Calculated properties

With SG4, we obtain for Ti<sub>10</sub>Zn<sub>8</sub>AlGa (I4/mmm) a unit cell volume of 600.6 Å³ and a number of formula units Z of 2. With PET-MAD-S 1.6+D3(BJ) (machine-learned potential), we obtain for monoclinic Y2O3 (C2/m) a cell volume of 409.3 Å³ and a number of atoms in the cell of 30. With AM05, we obtain for In2B2As3Sb (Fmm2) a volume of the unit cell (Z = 4) of 697.9 Å³. With r²SCAN, we obtain for Hf<sub>2</sub>Zr<sub>8</sub>Ti (C2/m) a cell volume V of 499.8 Å³, a number of atoms in the cell of 22 and a volume per atom of 22.72 Å³. With r²SCAN, we obtain for AcIrP (P213) a unit-cell volume (12 atoms) of 265.7 Å³. Calculations on HfZrS<sub>4</sub> (I-4m2) with PBEsol yield a volume of the conventional unit cell (12 atoms) of 272.9 Å³. Calculations on BaBiSeS (R3m) with r²SCAN yield a volume of the unit cell (hexagonal axes) of 364.7 Å³ and a number of atoms in the cell of 12. Calculations on Mo2Si3 (I4/mmm) with r2SCAN+rVV10 yield a unit-cell volume (Z = 2) of 135.4 Å³. Calculations on Ca<sub>3</sub>AgZn<sub>3</sub> (C2/m) with r²SCAN yield a unit cell volume of 682.9 Å³ and a number of formula units Z of 4. Calculations on Cd<sub>2</sub>SbP<sub>2</sub>I (C2/c) with r2SCAN+rVV10 yield a cell volume (Z = 4) of 649.2 Å³. Calculations on Y<sub>5</sub>S<sub>7</sub> (C2/m) with r²SCAN yield a unit cell volume (24 atoms) of 549.8 Å³ and a volume per atom of 22.91 Å³. With r²SCAN, we obtain for CePa<sub>2</sub>Pu<sub>3</sub>P<sub>6</sub> (C2/m) a cell volume V (Z = 2) of 558.7 Å³.